MgVF5 (P21/c, No. 14); r2SCAN + spin-orbit coupling; spin magnetization 0.28 T
Sr3Ni4Zn2 (C2/m, No. 12); r²SCAN; width of the energy range where the principal components of Re ε differ in sign 0.00 eV; interband ε_2 averaged over 800–2500 nm 28